First-principles data

r²SCAN predicts that hexagonal Hf3Ta3FeGa2 [P-62m, No. 189] has a V_zz at the Hf nucleus of 18.5 ×10²¹ V/m², an EFG asymmetry parameter η at the Hf site of 0.62, a Hf quadrupolar coupling constant C_Q (absolute value) of 1511 MHz, a highest Hf NQR frequency of 311 MHz, a V_zz at the Ta nucleus of -10.0 ×10²¹ V/m² and an EFG asymmetry parameter η at the Ta site of 0.77.

r²SCAN+rVV10 gives the perovskite KMgH3(100)/defect chalcopyrite ZnIn2Se4(100) interface an interface separation energy of 0.337 J/m^2, a shortest film–substrate distance of 1.47 angstrom and an interface dipole Δ of -2.36 eV.

r²SCAN predicts that orthorhombic ScZrGa [Fmmm, No. 69] has a volume of 20.7 A^3/atom.

HSE06 with spin-orbit coupling where it matters, at 300 K predicts that orthorhombic K2Zn3S4 [Ibam, No. 72] has an electron density-of-states effective mass (HSE06) of 0.27 mₑ.

r²SCAN+rVV10 predicts that the trigonal La2O3(0001)/trigonal CaCd2As2(0001) interface has an interface separation energy of 0.55 J/m^2, a shortest film–substrate distance of 2.43 angstrom and an interface dipole Δ of -0.65 eV.

r²SCAN+rVV10 with HSE06 band edges predicts that cubic Rb2Te(111) covered by monoclinic TaSb2(001) (remark: this method failed a lab check: a barrier's change between two metals on one substrate) has an E_c − E_F at the interface of 1.30 eV and an E_F − E_v at the interface of 1.22 eV.

r²SCAN+D3(BJ) predicts that tetragonal BaWS4 [I41/a, No. 88] has an average ε_∞ of 5.292 and a n_avg (long-wavelength limit, mean over directions) of 2.300.

r²SCAN+U+rVV10 gives triclinic KAg2MnCl8 [P-1, No. 2] a volume of 24.4 A^3/atom.

r²SCAN with HSE06 band edges gives a native bromine interstitial in orthorhombic barium hydroxide bromide [Pnma, No. 62] an E_ZPL (electron capture, initial charge 0) of 3.49 eV, a Franck–Condon shift for electron capture at charge 0 of 1.08 eV, an average phonon energy for electron capture in charge state 0 of 45 meV, a lower-bound estimate of the Huang–Rhys parameter S for electron trapping in charge state 0 of 23.8, a classical activation energy for non-radiative electron capture by a centre of charge 0 of 1.34 eV and an emission peak energy for radiative electron capture in charge state 0 of 2.41 eV.

r²SCAN with HSE06 band edges gives substitutional arsenic on the tellurium site in marcasite-type osmium ditelluride an unpaired-electron count n_unp at a net charge of +1 of 0.00, an unpaired-electron count n_unp at a net charge of 0 of 1 and an unpaired-electron count n_unp at a net charge of -1 of 0.00.

r²SCAN gives hexagonal Hf4Zr6Ga3Sb3 [P-62m, No. 189] a volume of 21.0 A^3/atom.

r²SCAN gives hexagonal Fe7P4 [P-6m2, No. 187] a modulus of rigidity (G) of 88.6 GPa, a Young's modulus of elasticity of 224 GPa, a Poisson ratio (ν) of 0.26, a mass density of 6.72 g/cc, a bulk modulus under hydrostatic loading of 158 GPa and a universal anisotropy index (5G_V/G_R + K_V/K_R − 6) of 0.02.